Q: What does Boltzmann equation in the hybrid HSE06, with S's mass set to 79 give for AgInSeS (I212121) (temperature: 300, mass of: S, mass: 79.0)?
A: The mean lattice thermal conductivity at 300 K by the Boltzmann equation in HSE06, with one element's mass changed is 1.28 W/(m K), the lattice thermal conductivity in its best direction at 300 K by the Boltzmann equation in HSE06, with one element's mass changed is 1.42 W/(m K), the lattice thermal conductivity in its worst direction at 300 K by the Boltzmann equation in HSE06, with one element's mass changed is 1.05 W/(m K), the ratio of the best direction's lattice thermal conductivity to the worst's at 300 K by the Boltzmann equation in HSE06, with one element's mass changed is 1.36, the mean lattice thermal conductivity with one isotope of each element at 300 K by the Boltzmann equation in HSE06, with one element's mass changed is 1.29 W/(m K) and the mean width of the phonons, as a share of their frequency, at 300 K by the Boltzmann equation in HSE06, with one element's mass changed is 5.56 %.